Calculated properties

We ran r2SCAN on Lu2 O5 Zr1 (Cmcm, #63) and found that its net moment is 0.00 μB per formula unit.

We ran r2SCAN on Pt5 Si3 (C2/m, #12) and found that its net moment is 0.00 μB/formula unit.

When As4 Ba1 Be2 Y2 (R-3m, #166) is calculated with r2SCAN+rVV10, the net moment per formula unit is 0.00 μB.

We ran PBEsol+SOC on CrRh4 (I4/m) (remark: doubtful: the run may have ended in a false, metastable or unconverged electronic or spin state) and found that its magnetic moment is 0.00 μB per formula unit.

When O6 Sn3 W1 (C2/c, #15) is calculated with HSE06, the magnetic moment per formula unit is 0.00 μB.

When Hf5B12 (R-3m) is calculated with r2SCAN, the total magnetic moment per formula unit is 0.00 μB.

We ran optPBE-vdW on Cs2InCrCl6 (Fm-3m) (remark: not the ground state) and found that its net magnetic moment per formula unit is 3.0 μB.

We ran optB86b-vdW on ZrTe3 (P21/m) and found that its total spin moment is 0.00 μB/formula unit.

When Mg1 O2 Sr1 (P4/mmm, #123) is calculated with r2SCAN+U, the magnetic moment per formula unit is 0.00 μB.

We ran r2SCAN on Ga1 O4 Sc1 Zn1 (R3m, #160) and found that its total magnetic moment is 0.00 μB per formula unit.

When Li3 O4 Rh1 (I4/mmm, #139) is calculated with vdW-DF2 (remark: another spin order may be lower), the net moment per formula unit is 1.97 μB.

We ran r2SCAN on Pt1 Ti2 (I4/mmm, #139) and found that its total magnetic moment is 0.00 μB per formula unit.

We ran HSE06 on Bi1 S2 Tl1 (P2_1/c, #14) and found that its magnetic moment per formula unit is 0.00 μB.

When VZr2 (P6/mmm) is calculated with SOGGA (remark: another spin order may be lower), the net magnetic moment per formula unit is 1.21 μB.

We ran r2SCAN on N1 Zn2 (R-3m, #166) and found that its net moment per formula unit is 0.00 μB.

We ran PBEsol on Hf1 O8 V2 W1 (Pmmm, #47) (remark: another spin order may be lower) and found that its total magnetic moment per formula unit is 3.33 μB.

We ran HSE06 on Au3 Gd1 Li2 (P4/mmm, #123) (remark: another spin order may be lower) and found that its net magnetic moment is 7.44 μB per formula unit.

We ran HSE06 on ReTe2 (Pa-3) and found that its net magnetic moment is 1.02 μB/formula unit.

When TaMo2O6 (P42/mnm) is calculated with r2SCAN, the total magnetic moment per formula unit is 0.00 μB.

We ran RPBE on Eu1 K2 Se5 Si1 (P2_1/c, #14) and found that its total spin moment per formula unit is 7.00 μB.

When Zn2TeI2 (I-4m2) is calculated with r2SCAN+rVV10, the magnetic moment per formula unit is 0.00 μB.

We ran rVV10 on Hf4 Nb1 Se6 Te6 V1 (P1, #1) (remark: doubtful; another spin order may be lower) and found that its magnetic moment is 2.07 μB per formula unit.

When In1 O1 Ta1 (P1, #1) is calculated with r2SCAN, the net moment per formula unit is 0.00 μB.

When Cu1 Sn2 Y1 (Cmcm, #63) is calculated with r2SCAN, the total spin moment per formula unit is 0.00 μB.

When YCrWO6 (Pna21) is calculated with r2SCAN+U, the total magnetic moment per formula unit is 0.00 μB.

We ran r2SCAN on Ca1 Ga1 Ge1 H1 (P3m1, #156) and found that its magnetic moment per formula unit is 0.00 μB.

We ran PBEsol on Ga1 In3 Ir4 W4 (P-43m, #215) and found that its net moment is 0.00 μB/formula unit.

When As2 Br3 Fe2 N3 (P1, #1) is calculated with PBEsol, the magnetic moment is 0.00 μB/formula unit.

When Cs1 Cu1 F3 (C2/c, #15) is calculated with HSE06, the magnetic moment per formula unit is 1.0 μB.

We ran r2SCAN+rVV10 on AgTeO4 (P2/m) and found that its magnetic moment per formula unit is 0.00 μB.

We ran r2SCAN on Cd1 Mn3 O4 (Pmmm, #47) (remark: not the ground state) and found that its total magnetic moment per formula unit is 15.00 μB.

When Co1 Fe1 Ge2 La4 N6 Ti2 (P-4m2, #115) is calculated with PBEsol, the magnetic moment is 0.00 μB per formula unit.